* La₄PdAu (P4/mcc): DFT (r2SCAN) (remark: metallic, and in good metals electrons carry most of the heat) B/G 3.46, longitudinal wave speed c_L 2.95 km/s, S-wave velocity V_S 1.35 km/s, mean sound velocity v_m 1.52 km/s, Debye temperature θ_D 145 K, glass limit of κ_lat 0.32 W m⁻¹ K⁻¹
* CdZn4Se5 (P3m1): DFT (r2SCAN) B/G 2.44, longitudinal wave speed c_L 4.20 km/s, S-wave velocity V_S 2.17 km/s, mean sound velocity v_m 2.42 km/s, Debye temperature θ_D 251 K, glass limit of κ_lat 0.57 W m⁻¹ K⁻¹
* FeCo3N (Pm-3m): DFT (r2SCAN) (remark: metallic, and in good metals electrons carry most of the heat) B/G 2.07, longitudinal wave speed c_L 6.96 km/s, S-wave velocity V_S 3.77 km/s, mean sound velocity v_m 4.21 km/s, Debye temperature θ_D 577 K, glass limit of κ_lat 1.7 W m⁻¹ K⁻¹
* Ir₃Zn₅ (Cmmm): DFT (r2SCAN) (remark: metallic, and in good metals electrons carry most of the heat) B/G 2.95, longitudinal wave speed c_L 4.53 km/s, S-wave velocity V_S 2.19 km/s, mean sound velocity v_m 2.46 km/s, Debye temperature θ_D 306 K, glass limit of κ_lat 0.87 W m⁻¹ K⁻¹
* Pb₃Ga₃Ge₂SbO₁₄ (P321): DFT (r2SCAN) B/G 2.42, longitudinal wave speed c_L 4.70 km/s, S-wave velocity V_S 2.43 km/s, mean sound velocity v_m 2.72 km/s, Debye temperature θ_D 337 K, glass limit of κ_lat 0.92 W m⁻¹ K⁻¹
* CaRhPd (Imma): DFT (r2SCAN) (remark: metallic, and in good metals electrons carry most of the heat) B/G 2.37, longitudinal wave speed c_L 4.96 km/s, S-wave velocity V_S 2.58 km/s, mean sound velocity v_m 2.89 km/s, Debye temperature θ_D 327 K, glass limit of κ_lat 0.82 W m⁻¹ K⁻¹
* La₄ZrN₅ (I4): DFT (r2SCAN) (remark: metallic, and in good metals electrons carry most of the heat) B/G 1.82, longitudinal wave speed c_L 5.65 km/s, S-wave velocity V_S 3.18 km/s, mean sound velocity v_m 3.54 km/s, Debye temperature θ_D 408 K, glass limit of κ_lat 1.0 W m⁻¹ K⁻¹
* Ca4Mg3In (R-3m): DFT (r2SCAN) (remark: metallic, and in good metals electrons carry most of the heat) B/G 1.75, longitudinal wave speed c_L 4.64 km/s, S-wave velocity V_S 2.64 km/s, mean sound velocity v_m 2.94 km/s, Debye temperature θ_D 280 K, glass limit of κ_lat 0.57 W m⁻¹ K⁻¹
* MgRh₂SnO₆ (R3): DFT (r2SCAN) B/G 2.26, longitudinal wave speed c_L 6.92 km/s, S-wave velocity V_S 3.65 km/s, mean sound velocity v_m 4.08 km/s, Debye temperature θ_D 549 K, glass limit of κ_lat 1.6 W m⁻¹ K⁻¹
* CaZr₄Ru₅ (P4/mmm): DFT (r2SCAN) (remark: metallic, and in good metals electrons carry most of the heat) B/G 2.01, longitudinal wave speed c_L 5.43 km/s, S-wave velocity V_S 2.97 km/s, mean sound velocity v_m 3.31 km/s, Debye temperature θ_D 377 K, glass limit of κ_lat 0.93 W m⁻¹ K⁻¹
* SrAu₂ (P6/mmm): DFT (r2SCAN) (remark: metallic, and in good metals electrons carry most of the heat) B/G 3.21, longitudinal wave speed c_L 2.81 km/s, S-wave velocity V_S 1.32 km/s, mean sound velocity v_m 1.49 km/s, Debye temperature θ_D 150 K, glass limit of κ_lat 0.35 W m⁻¹ K⁻¹
* La₆RhP₂S₃ (C2/m): r2SCAN+rVV10 (remark: metallic, and in good metals electrons carry most of the heat) B/G 1.90, longitudinal wave speed c_L 4.85 km/s, S-wave velocity V_S 2.70 km/s, mean sound velocity v_m 3.01 km/s, Debye temperature θ_D 301 K, glass limit of κ_lat 0.64 W m⁻¹ K⁻¹
* Mg₆RhPd₂ (P3̄m1): DFT (r2SCAN) (remark: metallic, and in good metals electrons carry most of the heat) B/G 2.79, longitudinal wave speed c_L 4.73 km/s, S-wave velocity V_S 2.33 km/s, mean sound velocity v_m 2.62 km/s, Debye temperature θ_D 302 K, glass limit of κ_lat 0.79 W m⁻¹ K⁻¹
* Sr3MgIn (Cmcm): DFT (r2SCAN) (remark: metallic, and in good metals electrons carry most of the heat) B/G 1.42, longitudinal wave speed c_L 3.40 km/s, S-wave velocity V_S 2.05 km/s, mean sound velocity v_m 2.26 km/s, Debye temperature θ_D 199 K, glass limit of κ_lat 0.36 W m⁻¹ K⁻¹
* Zr₁₀Sn₃Sb₃ (P6̄2m): DFT (r2SCAN) (remark: metallic, and in good metals electrons carry most of the heat) B/G 3.40, longitudinal wave speed c_L 4.48 km/s, S-wave velocity V_S 2.06 km/s, mean sound velocity v_m 2.32 km/s, Debye temperature θ_D 244 K, glass limit of κ_lat 0.60 W m⁻¹ K⁻¹
* Rh₂CuZn₃ (Cmmm): DFT (r2SCAN) (remark: metallic, and in good metals electrons carry most of the heat) B/G 2.37, longitudinal wave speed c_L 5.22 km/s, S-wave velocity V_S 2.71 km/s, mean sound velocity v_m 3.03 km/s, Debye temperature θ_D 384 K, glass limit of κ_lat 1.1 W m⁻¹ K⁻¹
* Ba₄Bi₃MnO₁₂ (Im3̄m): DFT (r2SCAN) (remark: metallic, and in good metals electrons carry most of the heat) B/G 1.72, longitudinal wave speed c_L 5.49 km/s, S-wave velocity V_S 3.14 km/s, mean sound velocity v_m 3.49 km/s, Debye temperature θ_D 418 K, glass limit of κ_lat 1.1 W m⁻¹ K⁻¹
* Rb2SeF6 (P-3m1): DFT (r2SCAN) B/G 1.92, longitudinal wave speed c_L 3.44 km/s, S-wave velocity V_S 1.91 km/s, mean sound velocity v_m 2.12 km/s, Debye temperature θ_D 248 K, glass limit of κ_lat 0.62 W m⁻¹ K⁻¹
* Hf₂BiAs (P6₃/mmc): DFT (r2SCAN) (remark: metallic, and in good metals electrons carry most of the heat) B/G 1.90, longitudinal wave speed c_L 4.03 km/s, S-wave velocity V_S 2.24 km/s, mean sound velocity v_m 2.50 km/s, Debye temperature θ_D 264 K, glass limit of κ_lat 0.60 W m⁻¹ K⁻¹
* Sc₆SiAs₂Te₃ (C2/m): DFT (r2SCAN) (remark: metallic, and in good metals electrons carry most of the heat) B/G 1.52, longitudinal wave speed c_L 5.37 km/s, S-wave velocity V_S 3.18 km/s, mean sound velocity v_m 3.52 km/s, Debye temperature θ_D 369 K, glass limit of κ_lat 0.81 W m⁻¹ K⁻¹
* La₂MnGa₆ (Fm3̄m): DFT (r2SCAN) (remark: metallic, and in good metals electrons carry most of the heat) B/G 1.57, longitudinal wave speed c_L 4.38 km/s, S-wave velocity V_S 2.57 km/s, mean sound velocity v_m 2.85 km/s, Debye temperature θ_D 310 K, glass limit of κ_lat 0.71 W m⁻¹ K⁻¹
* PdSiTe₄ (C2/m): r2SCAN+rVV10 (remark: metallic, and in good metals electrons carry most of the heat) B/G 1.93, longitudinal wave speed c_L 3.34 km/s, S-wave velocity V_S 1.85 km/s, mean sound velocity v_m 2.06 km/s, Debye temperature θ_D 207 K, glass limit of κ_lat 0.44 W m⁻¹ K⁻¹
* Y₂FeIr₄Ge₃ (P4̄m2): DFT (r2SCAN) (remark: metallic, and in good metals electrons carry most of the heat) B/G 3.19, longitudinal wave speed c_L 4.63 km/s, S-wave velocity V_S 2.17 km/s, mean sound velocity v_m 2.45 km/s, Debye temperature θ_D 281 K, glass limit of κ_lat 0.74 W m⁻¹ K⁻¹
* Sr₄Au₅Ge₃ (Cm): DFT (r2SCAN) (remark: metallic, and in good metals electrons carry most of the heat) B/G 1.68, longitudinal wave speed c_L 2.94 km/s, S-wave velocity V_S 1.70 km/s, mean sound velocity v_m 1.88 km/s, Debye temperature θ_D 195 K, glass limit of κ_lat 0.43 W m⁻¹ K⁻¹
* cobalt sesquioxide (Co₂O₃) (R3̄c): r2SCAN+U B/G 1.60, longitudinal wave speed c_L 8.82 km/s, S-wave velocity V_S 5.15 km/s, mean sound velocity v_m 5.71 km/s, Debye temperature θ_D 834 K, glass limit of κ_lat 2.6 W m⁻¹ K⁻¹
* YAg₆Al₆ (Immm): DFT (r2SCAN) (remark: metallic, and in good metals electrons carry most of the heat) B/G 2.14, longitudinal wave speed c_L 4.93 km/s, S-wave velocity V_S 2.65 km/s, mean sound velocity v_m 2.96 km/s, Debye temperature θ_D 340 K, glass limit of κ_lat 0.85 W m⁻¹ K⁻¹
* MnPd₈Cu₂ (C2/m): DFT (r2SCAN) (remark: metallic, and in good metals electrons carry most of the heat) B/G 3.10, longitudinal wave speed c_L 4.75 km/s, S-wave velocity V_S 2.26 km/s, mean sound velocity v_m 2.54 km/s, Debye temperature θ_D 311 K, glass limit of κ_lat 0.87 W m⁻¹ K⁻¹
* C₁₀H₁₂CdO₈ (C2/c): r2SCAN+rVV10 B/G 2.47, longitudinal wave speed c_L 3.88 km/s, S-wave velocity V_S 1.99 km/s, mean sound velocity v_m 2.23 km/s, Debye temperature θ_D 319 K, glass limit of κ_lat 1.0 W m⁻¹ K⁻¹
* Mo₃NiRh₄ (I4/mmm): DFT (r2SCAN) (remark: metallic, and in good metals electrons carry most of the heat) B/G 2.15, longitudinal wave speed c_L 6.35 km/s, S-wave velocity V_S 3.40 km/s, mean sound velocity v_m 3.80 km/s, Debye temperature θ_D 471 K, glass limit of κ_lat 1.3 W m⁻¹ K⁻¹
* C₈H₈Br₂F₂ (P2₁/c): r2SCAN+rVV10 B/G 2.31, longitudinal wave speed c_L 2.76 km/s, S-wave velocity V_S 1.45 km/s, mean sound velocity v_m 1.62 km/s, Debye temperature θ_D 218 K, glass limit of κ_lat 0.65 W m⁻¹ K⁻¹
* NaHf₂(AsO₄)₃ (R3̄c): DFT (r2SCAN) B/G 1.97, longitudinal wave speed c_L 5.55 km/s, S-wave velocity V_S 3.06 km/s, mean sound velocity v_m 3.41 km/s, Debye temperature θ_D 407 K, glass limit of κ_lat 1.0 W m⁻¹ K⁻¹
* Ca₄S₃ (R3̄m): r2SCAN+rVV10 (remark: metallic, and in good metals electrons carry most of the heat) B/G 1.67, longitudinal wave speed c_L 6.04 km/s, S-wave velocity V_S 3.48 km/s, mean sound velocity v_m 3.87 km/s, Debye temperature θ_D 390 K, glass limit of κ_lat 0.83 W m⁻¹ K⁻¹